Within PET-OMAD-S (machine-learned potential), Cd3S2Te (P63mc) is found to have a conventional cell volume (12 atoms) of 331.7 Å³.